{"formula": "hexagonal Cs6MgS4", "sg": "#186", "xc": "HSE06", "computed band-gap energy [eV]": 2.74}
{"formula": "antifluorite potassium monoxide", "sg": "#225", "xc": "HSE06", "computed band-gap energy [eV]": 3.15}
{"formula": "tetragonal CeSnOS2", "sg": "#129", "xc": "HSE06", "computed band-gap energy [eV]": 0.00}
{"formula": "trigonal MoCl6", "sg": "#162", "case": "at 2 GPa", "xc": "r2SCAN+D3(BJ)", "computed band-gap energy [eV]": 1.01}